Q: What does r2SCAN+rVV10 give for amorphous SiO2–MgO (76 mol% SiO2, 24 mol% MgO) (remark: a learned potential made the glass)?
A: The harmonic specific heat at 100 K is 0.272 J g⁻¹ K⁻¹, the harmonic specific heat at 150 K is 0.433 J g⁻¹ K⁻¹, the harmonic specific heat at 200 K is 0.566 J g⁻¹ K⁻¹, the harmonic specific heat at 250 K is 0.676 J g⁻¹ K⁻¹, the harmonic specific heat at 300 K is 0.766 J g⁻¹ K⁻¹ and the harmonic specific heat at 400 K is 0.902 J g⁻¹ K⁻¹.

Q: What does r2SCAN+rVV10 give for amorphous SiO2–Al2O3–MgO–SrO (62 mol% SiO2, 8.7 mol% Al2O3, 17.4 mol% MgO, 12 mol% SrO) (remark: a learned potential made the glass)?
A: The harmonic specific heat at 500 K is 0.894 J g⁻¹ K⁻¹ and the harmonic specific heat at 600 K is 0.946 J g⁻¹ K⁻¹.

Task: estimate the r2SCAN+rVV10 result for an amorphous solid of 30.0% Si, 70.0% Te by atoms (remark: a learned potential made the glass).
Answer: harmonic specific heat at 100 K 0.172 J g⁻¹ K⁻¹, harmonic specific heat at 150 K 0.202 J g⁻¹ K⁻¹, harmonic specific heat at 200 K 0.219 J g⁻¹ K⁻¹, harmonic specific heat at 250 K 0.230 J g⁻¹ K⁻¹, harmonic specific heat at 300 K 0.237 J g⁻¹ K⁻¹ and harmonic specific heat at 400 K 0.244 J g⁻¹ K⁻¹